DFT results

[r2SCAN meta-GGA] ZrGaAl (space group P-6m2): E_hull = 104 meV atom⁻¹, cohesive energy Ec = 4.58 eV per atom, total DOS at the Fermi energy = 0.21 per eV per atom, Sommerfeld parameter γ from the bare DOS at EF = 1.50 mJ/(mol K²), mass density = 5.81 g/cm^3
[r2SCAN meta-GGA] MgAg5 (space group Cmmm): E_hull = 1 meV atom⁻¹, cohesive energy Ec = 2.76 eV per atom, total DOS at the Fermi energy = 0.27 per eV per atom, Sommerfeld parameter γ from the bare DOS at EF = 3.84 mJ/(mol K²), mass density = 8.98 g/cm^3
[r2SCAN meta-GGA] Sr5Pd2Sn (space group I4/mcm): E_hull = 14 meV atom⁻¹, cohesive energy Ec = 3.16 eV per atom, total DOS at the Fermi energy = 0.58 per eV per atom, Sommerfeld parameter γ from the bare DOS at EF = 10.96 mJ/(mol K²), mass density = 4.79 g/cm^3, spin-orbit-corrected formation energy per atom = -0.602 eV per atom
[r2SCAN meta-GGA] Sc2RuPdC (space group P4/mmm): E_hull = 100 meV atom⁻¹, cohesive energy Ec = 5.83 eV per atom, total DOS at the Fermi energy = 0.48 per eV per atom, Sommerfeld parameter γ from the bare DOS at EF = 5.70 mJ/(mol K²), mass density = 6.55 g/cm^3
[r2SCAN meta-GGA] NdCuSn (space group P6_3mc) (remark: 4f levels left out): E_hull = 0.0 meV atom⁻¹, total DOS at the Fermi energy = 0.14 per eV per atom, Sommerfeld parameter γ from the bare DOS at EF = 1.02 mJ/(mol K²), mass density = 7.78 g/cm^3, spin-orbit-corrected formation energy per atom = -0.654 eV per atom
[r2SCAN meta-GGA] Ti4Co2Ga5 (space group P2/m): E_hull = 63 meV atom⁻¹, cohesive energy Ec = 4.30 eV per atom, total DOS at the Fermi energy = 0.37 per eV per atom, Sommerfeld parameter γ from the bare DOS at EF = 9.6 mJ/(mol K²), mass density = 6.69 g/cm^3
[r2SCAN meta-GGA] La4RhPd2 (space group Cm): E_hull = 51 meV atom⁻¹, cohesive energy Ec = 4.89 eV per atom, total DOS at the Fermi energy = 0.74 per eV per atom, Sommerfeld parameter γ from the bare DOS at EF = 12.18 mJ/(mol K²), mass density = 7.37 g/cm^3
[r2SCAN meta-GGA] NiPtAl2 (space group Fm-3m): E_hull = 40 meV atom⁻¹, cohesive energy Ec = 5.23 eV per atom, total DOS at the Fermi energy = 0.37 per eV per atom, Sommerfeld parameter γ from the bare DOS at EF = 3.44 mJ/(mol K²), mass density = 9.71 g/cm^3, spin-orbit-corrected formation energy per atom = -0.842 eV per atom
[r2SCAN meta-GGA] Fe2Co5 (space group P-1): E_hull = 48 meV atom⁻¹, cohesive energy Ec = 4.79 eV per atom, total DOS at the Fermi energy = 0.77 per eV per atom, Sommerfeld parameter γ from the bare DOS at EF = 12.74 mJ/(mol K²), mass density = 8.61 g/cm^3
[r2SCAN meta-GGA] La3Cu3Ag (space group C2/m): E_hull = 41 meV atom⁻¹, cohesive energy Ec = 3.93 eV per atom, total DOS at the Fermi energy = 0.77 per eV per atom, Sommerfeld parameter γ from the bare DOS at EF = 12.67 mJ/(mol K²), mass density = 7.09 g/cm^3
[r2SCAN meta-GGA] Pt4In (space group I4/m): E_hull = 62 meV atom⁻¹, cohesive energy Ec = 5.31 eV per atom, total DOS at the Fermi energy = 0.87 per eV per atom, Sommerfeld parameter γ from the bare DOS at EF = 10.25 mJ/(mol K²), mass density = 18.46 g/cm^3, spin-orbit-corrected formation energy per atom = -0.266 eV per atom
[r2SCAN meta-GGA] V6MnGe (space group Pm-3): E_hull = 28 meV atom⁻¹, cohesive energy Ec = 4.62 eV per atom, total DOS at the Fermi energy = 0.76 per eV per atom, Sommerfeld parameter γ from the bare DOS at EF = 14.40 mJ/(mol K²), mass density = 6.87 g/cm^3
[r2SCAN+rVV10] La3SnO (space group P-1): E_hull = 108 meV atom⁻¹, cohesive energy Ec = 5.42 eV per atom, total DOS at the Fermi energy = 0.53 per eV per atom, Sommerfeld parameter γ from the bare DOS at EF = 6.25 mJ/(mol K²), mass density = 6.26 g/cm^3, spin-orbit-corrected formation energy per atom = -1.618 eV per atom
[r2SCAN meta-GGA] Ba2TlIn (space group Amm2): E_hull = 3 meV atom⁻¹, cohesive energy Ec = 2.69 eV per atom, total DOS at the Fermi energy = 0.26 per eV per atom, Sommerfeld parameter γ from the bare DOS at EF = 2.48 mJ/(mol K²), mass density = 6.67 g/cm^3, spin-orbit-corrected formation energy per atom = -0.576 eV per atom
[r2SCAN meta-GGA] Hf2Co2In (space group Immm): E_hull = 133 meV atom⁻¹, cohesive energy Ec = 5.15 eV per atom, total DOS at the Fermi energy = 0.55 per eV per atom, Sommerfeld parameter γ from the bare DOS at EF = 6.45 mJ/(mol K²), mass density = 11.59 g/cm^3, spin-orbit-corrected formation energy per atom = -0.237 eV per atom
[r2SCAN meta-GGA] La3Y2Rh2 (space group C2/m): E_hull = 53 meV atom⁻¹, cohesive energy Ec = 4.92 eV per atom, total DOS at the Fermi energy = 0.89 per eV per atom, Sommerfeld parameter γ from the bare DOS at EF = 14.70 mJ/(mol K²), mass density = 6.53 g/cm^3